K2TaNbO6 (R3m); LDA; volume of the conventional unit cell (hexagonal axes) 369.0 Å³; number of formula units Z 3
Co-Cu-Sn compound CoCuSn₃ (P6₃mc); r2SCAN; volume of the unit cell (Z = 2) 193.2 Å³
Si3GeO8 (P2); PBEsol; unit cell volume 96.45 Å³; number of atoms in the cell 12
rubidium lithium cadmium fluoride RbLiCdF₆ (P312); PBEsol; unit cell volume (9 atoms) 152.0 Å³
FePb₂C₆P₆ (P-3); rVV10; unit cell volume 346.2 Å³; number of formula units Z 1
Ba-Sr-Zn compound BaSr₂Zn (I4/mmm); BEEF-vdW; unit-cell volume 716.4 Å³; number of formula units Z 4
magnesium ruthenium tin antimonide Mg₂Ru₅Sn₂Sb (C2/m); r2SCAN; cell volume V (20 atoms) 313.6 Å³
V₄Se₄Br₃Cl (Cm); rVV10; volume of the conventional unit cell 555.0 Å³; number of formula units Z 2
Li₃SbS₄ (Pmn2₁); r2SCAN+rVV10; unit-cell volume 344.6 Å³; number of atoms in the cell 16
Pd-Fe-Pt compound PdFe₅Pt (Cm); PBEsol; unit cell volume (Z = 2) 174.4 Å³
RbTi(CO₃)₂ (P-4n2); r2SCAN+rVV10; volume of the conventional unit cell (Z = 2) 288.6 Å³; volume per atom 14.43 Å³
silver copper gallium oxide AgCu₇Ga₈O₁₆ (P1); r2SCAN; unit cell volume 393.0 Å³; number of atoms in the cell 32; volume per atom 12.28 Å³